[HSE06 with spin–orbit coupling] ordered Cd0.75Zn0.25Te (I-42m), p-type conduction: (PF/τ)_max (300 K) = 5.7 ×10¹⁰ W/(m K² s), (PF/τ)_max (600 K) = 16 ×10¹⁰ W/(m K² s), (PF/τ)_max (900 K) = 31 ×10¹⁰ W/(m K² s)
[r2SCAN with spin–orbit coupling] GeB3 (Imma): undoped electrical conductivity over relaxation time along the a axis at 900 K = 9.8e-05 ×10¹⁸ per Ω m s, undoped electrical conductivity over relaxation time along the b axis at 900 K = 0.00016 ×10¹⁸ per Ω m s, intrinsic σ/τ along c at 900 K = 0.00018 ×10¹⁸ per Ω m s